Computed values

formula  symmetry  theory  remark  total magnetic moment [μB/formula unit]
GdNiAl  P-62m  GGA-PBEsol  -  7.13
V₄SeS₃Te₄  Cm, No. 8  r2SCAN+D3(BJ)  another spin order may be lower  5.06